Q: What does DFT (r2SCAN) give for CsCuS2 [Cmcm, orthorhombic]?
A: The net moment is 0.00 μB/formula unit.

Q: What does DFT (r2SCAN) give for Zr5Sb3 [P63/mcm]?
A: The net moment is 1.32 μB/formula unit.

Task: estimate the DFT (r2SCAN) result for RhIrP [F-43m, cubic].
Answer: net moment 0.00 μB/formula unit

Task: estimate the DFT (PBEsol) result for CoPdPt [I4mm] (remark: another spin order may be lower).
Answer: net moment 2.70 μB/formula unit

Task: estimate the r2SCAN+U result for FeTiO3 (iron titanium trioxide) [C2, monoclinic].
Answer: net moment 0.00 μB/formula unit

Task: estimate the DFT (PBEsol) result for WNb2VO8 [Pmmm, orthorhombic] (remark: another spin order may be lower).
Answer: net moment 2.24 μB/formula unit

Q: What does r2SCAN+rVV10 give for Sr2IrNbO6 [I4/m]?
A: The net moment is 0.00 μB/formula unit.

Q: What does r2SCAN+U give for NiInF3 [Pm-3m, cubic]?
A: The net moment is 0.00 μB/formula unit.

Task: estimate the r2SCAN+U+rVV10 result for Rb2AgCoCl6 [C2/m, monoclinic] (remark: the magnetic order is undecided).
Answer: net moment 0.00 μB/formula unit

Task: estimate the DFT (r2SCAN) result for 1T-vanadium(IV) sulfide (remark: the magnetic order is undecided).
Answer: net moment 1.00 μB/formula unit

Task: estimate the DFT (r2SCAN) result for AgMg2WO6 [P1].
Answer: net moment 1.0 μB/formula unit

Task: estimate the TASK result for Mg2Mn4Se4TeS [Cm] (remark: another spin order may be lower).
Answer: net moment 20.00 μB/formula unit

Q: What does DFT (PBE) give for Be5Ge3Si2N10 [P1, triclinic]?
A: The net moment is 0.00 μB/formula unit.

Q: What does DFT (r2SCAN) give for Co4GaAlSn2 [Pmmm, orthorhombic] (remark: another spin order may be lower)?
A: The net moment is 2.99 μB/formula unit.

Q: What does r2SCANh give for zircon-type neodymium orthovanadate (remark: 4f moments left out)?
A: The net moment is 0.00 μB/formula unit.

Task: estimate the DFT-LDA result for IrRhCoAl3 [P4mm, tetragonal].
Answer: net moment 0.02 μB/formula unit

Q: What does DFT (r2SCAN) give for NdEuMn4Ge4 [P4/mmm, tetragonal] (remark: 4f moments left out; the magnetic order is undecided)?
A: The net moment is 6.80 μB/formula unit.

Task: estimate the DFT (PBEsol) result for Ru2Co2Ni3 [Cmmm] (remark: another spin order may be lower).
Answer: net moment 4.71 μB/formula unit

Task: estimate the r2SCAN+rVV10 result for InAlI4 [I-4, tetragonal].
Answer: net moment 0.00 μB/formula unit

Task: estimate the DFT (r2SCAN) result for MnVO4 [Pmc21, orthorhombic] (remark: another spin order may be lower).
Answer: net moment 4.00 μB/formula unit

Q: What does DFT (r2SCAN) give for Mn4Ir5Au3Al2 [P4mm, tetragonal]?
A: The net moment is 0.00 μB/formula unit.

Q: What does r2SCAN+rVV10 give for Bi2Cd3OF10 [P1]?
A: The net moment is 0.00 μB/formula unit.

Q: What does DFT (PBE) give for Bi2O2S (bismuth oxysulphide) [Pnnm, orthorhombic]?
A: The net moment is 0.00 μB/formula unit.

Task: estimate the DFT (r2SCAN) result for MnZn3 [P63/mmc].
Answer: net moment 3.6 μB/formula unit

Q: What does r2SCAN+U give for Na4Fe3O7 [C2] (remark: the magnetic order is undecided)?
A: The net moment is 0.00 μB/formula unit.

Q: What does r2SCAN+U give for ZnMn4O5 [I-4]?
A: The net moment is 0.00 μB/formula unit.

Q: What does r2SCAN+SOC give for Fe4PtPd2Ni3 [P4mm, tetragonal] (remark: another spin order may be lower)?
A: The net moment is 14.68 μB/formula unit.

Task: estimate the r2SCAN+rVV10 result for LiLaSe2 [I41/amd].
Answer: net moment 0.00 μB/formula unit

Task: estimate the HSE06+D3(BJ) result for B1 gadolinium(III) nitride.
Answer: net moment 7.0 μB/formula unit

Q: What does DFT (PBE) give for TiMnCo2Sb2 [P-4m2, tetragonal]?
A: The net moment is 3.0 μB/formula unit.

Q: What does DFT (r2SCAN) give for MnPdGe2 [P21/m, monoclinic] (remark: the magnetic order is undecided)?
A: The net moment is 2.90 μB/formula unit.

Task: estimate the r2SCAN+rVV10 result for UHTeI [R3m, rhombohedral].
Answer: net moment 0.00 μB/formula unit